Within HSE06, K2Ag2PuSe4 in C2/m is found to have a calculated bandgap energy of 0.77 eV.